Computed values

Task: estimate the GGA-PBE result for Tl₄Te₃S₈ [R3̄m].
Answer: volume of the conventional unit cell (hexagonal axes, Z = 3) 1206 Å³

Task: estimate the GGA-PBEsol result for Hg₅ZnS₄TeSe [Pm].
Answer: volume of the conventional unit cell 315.7 Å³ and number of formula units Z 1